Simulation summary

Li2CdAl (F-43m)
functional: r2SCAN
reflectance difference between polarizations at 250 nm: 0 points